First-principles data

At the r2SCAN+rVV10 level, cubic YbHg(110) on hexagonal magnesium diboride (10-11) shows an ideal work of separation of 1.95 J/m², a shortest film–substrate distance of 2.51 Å and a Φ(YbHg) − Φ(MgB2) of -0.16 eV. According to r²SCAN, Am3 Na5 O8 in R-3m, no. 166 has a calculated E_CBM − E_VBM in the gapped spin channel of 4.80 eV.